First-principles data

| compound | symmetry | theory | result |
|---|---|---|---|
| ZrCl$_{4}$ | P2/c | r2SCAN0 | unit cell volume 295.7 Å³; number of formula units Z 2; volume per atom 29.57 Å³ |
| PtAuCuZn | Pmmm | LDA | unit-cell volume (Z = 1) 54.79 Å³ |
| AlGa3As4 | Pm | GFN1-xTB (tight binding) | unit cell volume 187.3 Å³; number of formula units Z 1 |
| Ti$_{3}$O$_{2}$ | R-3c | r2SCAN | volume of the unit cell (hexagonal axes, 30 atoms) 333.0 Å³ |
| InGaN$_{2}$ | P3m1 | PBE | unit-cell volume 55.62 Å³; number of formula units Z 1 |
| CdGa$_{2}$O$_{4}$ spinel | - | r2SCAN | cell volume (56 atoms) 639.0 Å³; volume per atom 11.41 Å³ |
| Tl3SbSe3 | P213 | r2SCAN+rVV10 | unit cell volume (Z = 4) 843.9 Å³; volume per atom 30.14 Å³ |
| W$_{7}$Nb | P-4m2 | PBE | cell volume (Z = 1) 132.4 Å³ |